Within DFT-r2SCAN, TaW14Mo (space group Cmmm) is found to have an interband ε2 (0.5 eV) of 25, an interband ε2 (0.75 eV) of 27, an interband ε2 (1 eV) of 20, an interband ε2 (1.25 eV) of 24, an interband ε2 (1.5 eV) of 27 and an interband ε2 (2 eV) of 25.

Within r2SCAN+rVV10, Imma Zn2SnO4(010) [spinel (110)] on Pm-3m CsPbF3(110) is found to have a work of separation of 1.21 J/m², a shortest distance across of 1.98 Å and an interface dipole of 0.401 eV.

Within BEEF-vdW, YAl2 (space group P63/mmc) is found to have a volume of 20.2 Å³ per atom.

PdAuF6 (space group P21/c) was studied in r2SCAN shifted to the HSE06 gap, where its refractive index at 589 nm (perpendicular to the ab plane) equals 2.37, its refractive index at 589 nm (along a) equals 2.98 and its refractive index at 589 nm (along b) equals 3.07.

Sc2YN3 (space group P21/m) was studied in AK13 (remark: doubtful), where its electron effective mass equals 0.31 electron masses.

Within DFT-r2SCAN, UNpMnFe (space group F-43m) is found to have a computed band gap of 0.00 eV.

Within r2SCAN + SOC, SrIn2P2 (space group R-3m) is found to have a valence spin splitting of 0.00 meV, a valence spin splitting coefficient α of 0.00 eV Å, a conduction spin splitting of 0.00 meV and a conduction spin splitting coefficient α of 0.00 eV Å.

NiNb2O6 (space group C2/m) was studied in r2SCAN+U, where its elastic constant (C11) equals 313 GPa, its elastic constant (C12) equals 78.6 GPa, its elastic constant (C13) equals 153 GPa, its elastic constant (C22) equals 440 GPa, its elastic constant (C23) equals 91.0 GPa and its elastic constant (C33) equals 322 GPa.